Computed values

amorphous As4Te5Se was studied in r²SCAN+rVV10 (remark: a learned potential made the glass), where its density equals 5.26 g/cm³.

Within DFT-r2SCAN, monoclinic Ti2Zn3Sn [No. 6] is found to have a density of 6.98 g/cm³, an energy above competing phases of 100 meV/atom, a cohesive energy of 3.04 eV/atom and a states at Fermi level of 0.46 per eV per atom.

Fe2Al [I4/mmm] was studied in DFT-PBEsol, where its density equals 6.615 g/cm³, its mean distance to the nearest neighbour equals 2.423 Å and its mean distance from Fe to its 8 nearest neighbours equals 2.448 Å.

CoScB glass (atomic ratio Co:Sc:B = 59:6:35) was studied in DFT-r2SCAN (remark: a learned potential made the glass), where its density equals 7.26 g/cm³.

Within revTPSS, Ru3B4 [P63/mmc] is found to have a density of 8.71 g/cm³ and a states at Fermi level of 0.24 per eV per atom.

Within r²SCANh, triclinic Hg4Ti6Ta4O25 [No. 2] is found to have a density of 7.50 g/cm³ and an energy above competing phases of 45 meV/atom.

orthorhombic Ba11InSb3As6 [No. 45] was studied in DFT-r2SCAN, where its density equals 5.23 g/cm³, its energy above competing phases equals 40 meV/atom and its cohesive energy equals 3.62 eV/atom.

tetragonal Cr12GaSn2 [No. 87] was studied in DFT-r2SCAN, where its density equals 8.184 g/cm³, its mean distance to the nearest neighbour equals 2.457 Å, its lattice constant a equals 6.535 Å, its lattice constant c equals 8.847 Å, its mean distance from Sn to its 14 nearest neighbours equals 2.750 Å and its mean distance from Ga to its 14 nearest neighbours equals 2.711 Å.